{"formula": "monoclinic Mg2Ge2P3N", "sg": "C2", "xc": "r2SCAN", "unit cell volume [Å³]": 301.1, "number of formula units Z": 2}
{"formula": "trigonal BaCa2P2", "sg": "P-3m1", "xc": "PBEsol", "unit cell volume (Z = 1) [Å³]": 149.0}
{"formula": "cubic Ca4GeBr4", "sg": "P-43m", "xc": "PET-OMat-S (machine-learned potential)", "cell volume [Å³]": 326.2, "number of atoms in the cell": 9, "volume per atom [Å³]": 36.25}
{"formula": "cubic Li3N", "sg": "Pm-3m", "xc": "CHGNet 0.3.0 (machine-learned potential)", "cell volume V (Z = 1) [Å³]": 60.74}
{"formula": "La2Pt3Si5", "sg": "Ibam", "xc": "r2SCAN", "unit cell volume [Å³]": 723.2, "number of formula units Z": 4}
{"formula": "Ni2SnO4", "sg": "Fd-3m", "xc": "HSE06", "remark": "not the ground state", "cell volume (Z = 8) [Å³]": 621.9, "volume per atom [Å³]": 11.11}
{"formula": "trigonal HgMgS2", "sg": "P3m1", "xc": "rSCAN", "cell volume V [Å³]": 97.63, "number of atoms in the cell": 4}
{"formula": "tetragonal BiOI", "xc": "r²SCAN+rVV10", "unit-cell volume (6 atoms) [Å³]": 147.2}
{"formula": "rhombohedral GeSnSSe", "sg": "R3m", "xc": "PET-OMat-S (machine-learned potential)", "volume of the conventional unit cell (hexagonal axes, 12 atoms) [Å³]": 296.5}
{"formula": "monoclinic NiPt", "sg": "C2/m", "xc": "HSE06", "conventional cell volume [Å³]": 54.38, "number of formula units Z": 2, "volume per atom [Å³]": 13.60}
{"formula": "VCrO3", "sg": "R32", "xc": "PBE", "remark": "not the ground state", "conventional cell volume (hexagonal axes, 30 atoms) [Å³]": 298.0}
{"formula": "cubic MgCu2In", "sg": "Fm-3m", "xc": "r2SCAN", "unit cell volume [Å³]": 249.6, "number of atoms in the cell": 16}
{"formula": "orthorhombic IrPt2Cu", "sg": "Cmmm", "xc": "r2SCAN", "unit cell volume (8 atoms) [Å³]": 113.3}
{"formula": "tetragonal W14TaMo", "sg": "I-42m", "xc": "PBE", "unit cell volume [Å³]": 526.6, "number of formula units Z": 2}
{"formula": "ikunolite (Bi4S3)", "sg": "R-3m", "xc": "PET-OMAD-S (machine-learned potential)", "unit-cell volume (hexagonal axes, Z = 3) [Å³]": 574.3}
{"formula": "monoclinic CdHgTe2", "sg": "Cm", "xc": "Stillinger-Weber (force field)", "volume of the unit cell [Å³]": 541.4, "number of formula units Z": 4, "volume per atom [Å³]": 33.84}
{"formula": "monoclinic Ba3Au3Al", "sg": "C2/m", "xc": "r2SCAN", "cell volume V [Å³]": 879.5, "number of formula units Z": 4}
{"formula": "ordered scheelite-type Bi3FeMo2O12", "xc": "LDA", "unit cell volume (Z = 4) [Å³]": 939.6}
{"formula": "tetragonal Co8B3C", "sg": "P422", "xc": "vdW-DF2", "remark": "doubtful", "unit cell volume [Å³]": 111.5, "number of atoms in the cell": 12}
{"formula": "ZnO", "xc": "HSE06", "volume of the conventional unit cell (Z = 2) [Å³]": 47.76}
{"formula": "trigonal Cs6OTe2", "sg": "P-3m1", "xc": "PBEsol", "volume of the conventional unit cell (9 atoms) [Å³]": 366.4, "volume per atom [Å³]": 40.71}
{"formula": "orthorhombic Zr3GeSi", "sg": "Cmmm", "xc": "r2SCAN", "volume of the conventional unit cell (Z = 4) [Å³]": 382.2, "volume per atom [Å³]": 19.11}
{"formula": "tetragonal AgCdAsO4", "sg": "I-4", "xc": "r2SCAN", "unit cell volume (14 atoms) [Å³]": 233.0}
{"formula": "tetragonal Zn3Hg2S4Se", "sg": "I-4m2", "xc": "PET-OMat-S (machine-learned potential)", "conventional cell volume [Å³]": 467.1, "number of formula units Z": 2}